Q: What does r2SCAN give for Ca12Zn6Al (#204)?
A: The unsigned quadrupole coupling constant (QCC) of Zn is 11.7 MHz, the maximum zinc nuclear quadrupole resonance (NQR) frequency is 3.18 MHz and the main component V_zz of the EFG tensor at Al is 0.00 ×10²¹ V/m².

Q: What does PBEsol give for Sr4Te3 (#166) (ε = -2.4% along [1-100], all other strain components zero)?
A: The computed electronic band gap is 0.0 eV.

Q: What does r2SCAN give for La2Pd12Sb7 (P-3)?
A: The formation energy from the elements is -0.7 eV/atom.

Q: What does PBEsol, with HSE06's band energies give for MgCdSe2 (#115)?
A: The electron weighted mobility μ_w (mobility × DOS mass^(3/2)) is 26 cm²/Vs and the c-axis electron mobility (tetragonal, trigonal or hexagonal) is 360 cm²/Vs.

Q: What does r2SCAN+U give for Mg3VO4 (#13)?
A: The net magnetic moment μ is 0.0 μ_B/atom.

Task: estimate the r2SCAN result for pyrochlore Dy2Ti2O7 (remark: 4f levels left out).
Answer: E_hull 14 meV/atom and density ρ 6.90 g/cm³
In the lab, it shows a density of 6870 kg/m³.

Task: estimate the r2SCAN result for Ca2LaAgS4 (#10) (remark: has imaginary modes; without LO-TO splitting).
Answer: maximum zone-center phonon frequency (no LO-TO splitting) 294 cm⁻¹

Task: estimate the r2SCAN+U result for Sr2CoWO6 (#2).
Answer: electron effective mass m* 2.20 m0

Task: estimate the r2SCAN with HSE06 band edges result for a nitrogen substitutional on arsenic (N_{As}) in FeAs4 (#20) (Wyckoff site 8c, atomic coordinates 0.22, 0.48, 0.7).
Answer: zero-phonon energy for electron capture at a centre of charge +1 0.77 eV, structural relaxation energy after a defect of charge +1 captures an electron 0.17 eV, mean phonon energy E_ph for capture of an electron by the +1 charge state 25 meV, lower-bound estimate of the Huang–Rhys parameter S for electron trapping in charge state +1 6.7, classical barrier for nonradiative electron capture in the +1 charge state 0.52 eV and PL peak position for radiative electron capture by the +1 charge state 0.60 eV

Q: What does r2SCAN+rVV10 give for CaCoOTe (P63mc)?
A: The net magnetic moment μ is 0.0 μ_B/atom.

Task: estimate the PBEsol+D3(BJ) result for HgCdS2 (#160) (fixed HgZnS2 cell).
Answer: directional harmonic mean hole mass ⟨1/m_h*⟩⁻¹ 0.132 m0

Q: What does RPA, on RPBE's structures give for the TmNb2B6 (0001) surface (#191) (sites: 2)?
A: The ΔE_ads of CO at the RPA level is -0.94 eV.

Q: What does r2SCAN+rVV10 with HSE06 band edges give for a terbium substitutional on rubidium (Tb_{Rb}) in RbTi2Br9 (#13) (remark: further charges may be stable)?
A: The luminescence band width at 300 K for capture of an electron by the defect with charge +2 is 0.31 eV.

Q: What does r2SCAN give for CoPt3 (C2/m)?
A: The computed electronic band gap is 0.0 eV.

Task: estimate the HSE06 result for AcCrPuO6 (#163).
Answer: computed smallest direct gap 1.98 eV

Q: What does GFN1-xTB (tight binding) give for Be4Te3Se (#38) (+1% equibiaxial strain in (010)) (remark: without LO-TO splitting)?
A: The maximum zone-center phonon frequency (no LO-TO splitting) is 694 cm⁻¹.